Compound & Symmetry & System & Method & Remark & Result \\
\hline
VW & P4/nmm & - & r²SCAN & - & DOS at E$_{F}$ with SOC 0.88 per eV per atom; atomisation energy per atom including spin-orbit effects 6.17 eV/atom \\
HgIn$_{4}$As$_{4}$Se & R3m & vacancy on the indium sublattice (VIn), Wyck. 3a, frac. coords. 0 0 0.6, most defect-favoring growth limit & r2SCAN+rVV10 with HSE06 band edges & - & formation energy at the VBM for charge state +1 2.09 eV; formation energy at the VBM for charge state 0 2.39 eV; formation energy at the VBM for charge state -1 3.05 eV \\
Na3Pr2HoSe6 & C2/m & - & HSE & 4f levels left out & theoretical band gap 2.55 eV \\
Ba$_{2}$Y$_{2}$O$_{5}$ & C2/m, #12 & manganese substituting for yttrium & HSE & further charges may be stable & E(2+/+) - E$_{VBM}$ 0.60 eV; E$_{CBM}$ - E(2+/+) 3.74 eV; E(+/0) - E$_{VBM}$ 1.24 eV; E$_{CBM}$ - E(+/0) 3.11 eV; E(0/-) - E$_{VBM}$ 1.99 eV; E$_{CBM}$ - E(0/-) 2.36 eV \\
V4W2C3As3 & C2/c & - & r²SCAN & - & V$_{zz}$(W) 5.54 ×10²¹ V/m²; EFG asymmetry parameter η at the W site 0.16 \\
Cd$_{3}$O$_{2}$Cl$_{2}$ & P2$_{1}$/c & (010) face, thickness t = 10.1 Å & LDA & - & surface ionization energy 6.53 eV \\
Sr$_{2}$PtIrO$_{6}$ & C2/m & inner-shell 3d5/2 electrons of Sr atoms & HSE & - & electron binding energy with the valence band edge E$_{v}$ taken as zero 130.29 eV \\
Sc$_{4}$SnSe$_{3}$ & I4/mmm & - & r²SCAN & - & shear modulus G 49.0 GPa; Young's modulus of elasticity 122 GPa; Poisson's ratio (μ) 0.24; density 5.11 g/cm3; bulk modulus 79.4 GPa; A$_{U}$ 0.84 \\
rocksalt SrO & Fm-3m & substitutional iridium impurity at the strontium site (IrSr), 1-in-27 replacement & HSE & - & theoretical energy gap between occupied and unoccupied states 1.482 eV; total spin magnetic moment of the cell 1 Bohr magnetons; largest on-site spin moment 0.805 Bohr magnetons \\
Ni$_{6}$PtSb & P-6m2 & - & r2SCAN+SOC & - & anisotropy constant K -3.96 MJ/m³; magnetocrystalline energy -0.34 meV per magnetic atom; spin-only saturation magnetization μ₀M_s 0.39 T \\
ScAl(BO3)2 & R-3 & - & DD-r2SCANH & - & theoretical band gap 8.13 eV \\
Ru$_{2}$MnGa & P4/mmm & - & r²SCAN & - & Ru 4d electron count per atom (filled states) 7.4; band center ε_4d − E$_{F}$ of occupied Ru states -2.33 eV; Mn 3d electron count per atom (filled states) 5.5; band center ε_3d − E$_{F}$ of occupied Mn states -2.86 eV; Ga 4s electron count per atom (filled states) 1.0; band center ε_4s − E$_{F}$ of occupied Ga states -7.38 eV \\